DFT results

Measurements on BaHgS2 (Pmc21) find a density of 5.92 g/cm³ (measured density). We ran r²SCAN+rVV10 on BaHgS2 (space group Pmc2_1, #26) and found that its crystallographic density Dx is 5.91 g/cm3, its energy relative to competing phases is 19 meV/atom and its energy of cohesion is 3.66 eV/atom.

We ran HSE on TiTcS2Br2 (space group Imm2, #44) and found that its theoretical energy band gap is 1.51 eV.

We ran PBEsol, from the Fermi surface on Co3Cu2Be2Al2 (space group I4/mmm, #139) and found that its average unscreened plasma frequency is 4.80 eV.

When B2 RbI is calculated with LDA, the hole effective mass mh* harmonically averaged over directions is 0.720 m_0.

We ran HSE on POCl3 (space group Pnma, #62) and found that its theoretical energy band gap is 6.19 eV.

When the point defect Mn_{Mg}^{0} (site 2 of 2) in Mg3Mn2O5 (space group C2/m, #12) (30-atom cell) is calculated with GGA-PBE (remark: not the ground state), the net spin magnetization integrated over the cell is 35 μ_B and the largest local spin magnetic moment μ_spin is 4.827 μ_B.

We ran r²SCAN+rVV10 on Rb2ThBr6 (space group P2_1/c, #14) and found that its heat of formation is -2.02 eV/atom.

We ran RPBE on the (011) surface of RhAs (space group Pnma) and found that its DFT (RPBE) adsorption energy for H* is 0.20 eV, its adsorption energy of CH3 calculated with the RPBE functional is 0.84 eV and its relative adsorption energy Ead(H) − Ead(CH3) at the RPBE level is -0.64 eV.